DFT results

r²SCAN shifted to the HSE06 gap run on PbCd2O4 (space group Pbam) finished: calculated onset above band gap = 0.74 eV, onset of direct absorption at 10 per μm = 2.65 eV, direct absorption at 589 nm = 3.7 per μm, efficiency of an ideal solar cell 0.5 μm thick by direct absorption = 14.1 %